Bi1 Ga1 Pd2 Ti2 (I-42d, tetragonal) by GGA-PBEsol -> volume of the conventional unit cell 452.1 Å³, number of formula units Z 4
Al3 Hf1 N3 Zr5 (Cm, monoclinic) by r²SCAN -> volume of the conventional unit cell 391.1 Å³, number of formula units Z 2